Computed values

DFT-HSE06 predicts that La2AsTe (space group R-3m) (+1% biaxial strain in the (11-20) plane, other dimensions held) (remark: without LO-TO splitting) has a highest optical phonon frequency at Γ of 170 cm⁻¹.